At the PET-OMat-S (machine-learned potential) level, AgTaNbSb3 in I212121 shows a unit cell volume of 511.1 Å³ and a number of formula units Z of 4.
According to GGA-PBE, Ba3SnTi2O9 in P4/mmm has a unit-cell volume (Z = 1) of 203.6 Å³.
According to r2SCAN+rVV10, NiMnS2 in I-42d has a unit cell volume of 292.0 Å³, a number of formula units Z of 4 and a volume per atom of 18.25 Å³.
At the vdW-DF-C09 level, orthorhombic Cd3Sn5S8 in Fmm2 shows a unit cell volume of 1505 Å³ and a number of atoms in the cell of 64.
According to SOGGA11, hexagonal CaAlAsO in P6_3mc has a unit cell volume of 154.8 Å³ and a number of formula units Z of 2.
According to GGA-PBEsol, rhombohedral AgBiSTe in R3m has a volume of the conventional unit cell (hexagonal axes) of 294.1 Å³ and a number of formula units Z of 3.
At the GGA-PBE level, alpha-AlF3 in R-3c shows a unit cell volume (hexagonal axes) of 283.1 Å³ and a number of formula units Z of 6.
According to MACE-MPA-0 (machine-learned potential), cubic Nb3AsN in Pm-3m has a unit-cell volume (Z = 1) of 76.76 Å³.
According to r2SCAN+SOC, Sn4PbGeSi2 in Cm has a cell volume of 478.0 Å³, a number of formula units Z of 2 and a volume per atom of 29.87 Å³.
At the SevenNet-l3i5 (machine-learned potential) level, Ti3RuCN3 in Pmm2 shows a unit cell volume (Z = 1) of 79.27 Å³ and a volume per atom of 9.909 Å³.
According to MACE-MPA-0 (machine-learned potential), tetragonal Ba2ZrSnO6 in P4/mmm has a unit-cell volume (Z = 1) of 150.4 Å³ and a volume per atom of 15.04 Å³.
At the PET-OMat-S (machine-learned potential) level, cubic Pt2Si in Fm-3m shows a conventional cell volume of 188.4 Å³ and a number of atoms in the cell of 12.
At the GGA-PBEsol level, monoclinic ordered In0.75Ga0.25Te0.25Se0.25S0.5 in Pm (remark: doubtful: it relaxed to a cell whose proportions differ from the given one's by over 8%) shows a unit cell volume (8 atoms) of 199.1 Å³.
At the PET-MAD-S 1.6 (machine-learned potential) level, trigonal BeZn5Te6 in P3m1 shows a unit cell volume of 331.0 Å³ and a number of formula units Z of 1.
At the r2SCAN meta-GGA level, YCoGa2 in Cmcm shows a conventional cell volume of 274.2 Å³ and a number of atoms in the cell of 16.
At the r2SCAN meta-GGA level, rhombohedral Y2PtTe in R3m shows a unit-cell volume (hexagonal axes, Z = 3) of 328.7 Å³.
At the r2SCAN meta-GGA level, cubic Ca6Tl2O in Fm-3m shows a cell volume V (36 atoms) of 977.5 Å³ and a volume per atom of 27.15 Å³.
At the HSE06 hybrid DFT level, tetragonal TaW2SiMo2 in I4/mmm shows a unit cell volume of 370.7 Å³, a number of formula units Z of 4 and a volume per atom of 15.45 Å³.
According to r2SCAN meta-GGA, Au has a cell volume V of 70.14 Å³, a number of atoms in the cell of 4 and a volume per atom of 17.53 Å³.
According to DFT-LDA, cubic WInCl6 in F-43m has a unit cell volume of 804.3 Å³, a number of atoms in the cell of 32 and a volume per atom of 25.13 Å³.
At the optB86b-vdW level, hexagonal NbSeS in P-6m2 shows a volume of the conventional unit cell of 120.7 Å³, a number of atoms in the cell of 6 and a volume per atom of 20.12 Å³.
According to DFT-LDA, cubic NS2 in Im-3 has a unit cell volume (36 atoms) of 645.8 Å³.
According to r2SCAN meta-GGA, Be2Si2As3P in C2 has a volume of the unit cell of 293.5 Å³, a number of atoms in the cell of 16 and a volume per atom of 18.34 Å³.
At the HSE06 hybrid DFT level, tetragonal SrSnSSe in P4/mmm shows a unit cell volume (Z = 1) of 110.8 Å³.